r²SCAN predicts that AsTe₅Ti₄ in C2/m has a Drude plasma frequency of 2.02 eV, a root-mean-square Fermi velocity of 2.93 ×10⁵ m/s, a bulk resistivity × electron mean free path of 37.0 ×10⁻¹⁶ Ω m², a lowest Drude plasma frequency of 1.16 eV, a ħω_p (max) of 2.87 eV and a ρλ along the most favorable axis of 18.6 ×10⁻¹⁶ Ω m².
r²SCAN gives La₅Ni₂Te in I4/mcm a Drude plasma frequency of 2.10 eV, a root-mean-square Fermi velocity of 2.35 ×10⁵ m/s, a bulk resistivity × electron mean free path of 28.5 ×10⁻¹⁶ Ω m², a lowest Drude plasma frequency of 2.03 eV, a ħω_p (max) of 2.14 eV and a ρλ along the most favorable axis of 27.6 ×10⁻¹⁶ Ω m².
r²SCAN predicts that HfZr in Pmma has a Drude plasma frequency of 4.04 eV, a root-mean-square Fermi velocity of 4.72 ×10⁵ m/s, a bulk resistivity × electron mean free path of 14.9 ×10⁻¹⁶ Ω m², a lowest Drude plasma frequency of 3.87 eV, a ħω_p (max) of 4.26 eV and a ρλ along the most favorable axis of 12.4 ×10⁻¹⁶ Ω m².
r²SCAN gives Al₂GaNiRh₂Ti₃ in Amm2 a Drude plasma frequency of 1.42 eV, a root-mean-square Fermi velocity of 2.41 ×10⁵ m/s, a bulk resistivity × electron mean free path of 61.4 ×10⁻¹⁶ Ω m², a lowest Drude plasma frequency of 0.68 eV, a ħω_p (max) of 2.27 eV and a ρλ along the most favorable axis of 25.0 ×10⁻¹⁶ Ω m².
r2SCAN+rVV10 gives La₅Sb₂Sn₂ in Cmce a Drude plasma frequency of 1.61 eV, a root-mean-square Fermi velocity of 2.15 ×10⁵ m/s, a bulk resistivity × electron mean free path of 44.0 ×10⁻¹⁶ Ω m², a lowest Drude plasma frequency of 1.31 eV, a ħω_p (max) of 1.81 eV and a ρλ along the most favorable axis of 36.6 ×10⁻¹⁶ Ω m².
r2SCAN+rVV10 gives La5SeS4 in Immm a Drude plasma frequency of 5.28 eV, a root-mean-square Fermi velocity of 6.83 ×10⁵ m/s, a bulk resistivity × electron mean free path of 12.9 ×10⁻¹⁶ Ω m², a lowest Drude plasma frequency of 5.11 eV, a ħω_p (max) of 5.53 eV and a ρλ along the most favorable axis of 12.0 ×10⁻¹⁶ Ω m².
r2SCAN+rVV10 predicts that Cs₂NpS₄U in P2/m has a Drude plasma frequency of 0.86 eV, a root-mean-square Fermi velocity of 2.34 ×10⁵ m/s, a bulk resistivity × electron mean free path of 173 ×10⁻¹⁶ Ω m², a lowest Drude plasma frequency of 0.34 eV, a ħω_p (max) of 1.11 eV and a ρλ along the most favorable axis of 104 ×10⁻¹⁶ Ω m².
r²SCAN gives AuIn₄Pt₃Sr₂ in P4̄m2 a Drude plasma frequency of 4.60 eV, a root-mean-square Fermi velocity of 6.71 ×10⁵ m/s, a bulk resistivity × electron mean free path of 16.3 ×10⁻¹⁶ Ω m², a lowest Drude plasma frequency of 3.56 eV, a ħω_p (max) of 5.04 eV and a ρλ along the most favorable axis of 13.4 ×10⁻¹⁶ Ω m².